* CaRu$_{2}$S$_{5}$O (space group Cm): r2SCAN volume of the conventional unit cell (Z = 2) 300.2 Å³
* fluorite-type TiH$_{2}$: BLYP unit cell volume 89.52 Å³, number of atoms in the cell 12
* BiCo$_{2}$O$_{6}$ (space group P$\bar{3}$1m): r²SCAN+rVV10 volume of the conventional unit cell 93.15 Å³, number of atoms in the cell 9
* MgGe$_{2}$SiO$_{5}$ (space group P3m1): r²SCAN+rVV10 unit cell volume 116.7 Å³, number of atoms in the cell 9
* Cd$_{2}$MgWO$_{6}$ (space group I4/m): PET-MAD-S 1.6 (machine-learned potential) cell volume (20 atoms) 229.0 Å³
* Rb$_{2}$Mn$_{2}$O$_{3}$(SeO$_{3}$)$_{2}$ (space group R3m): PBE+U volume of the unit cell (hexagonal axes) 702.9 Å³, number of formula units Z 3
* BaCu$_{2}$Te$_{2}$ (space group Pnma): HSEsol volume of the conventional unit cell (20 atoms) 502.6 Å³, volume per atom 25.13 Å³
* Rb$_{2}$PaF$_{7}$ (space group C2/c): r²SCAN+rVV10 unit-cell volume (40 atoms) 646.0 Å³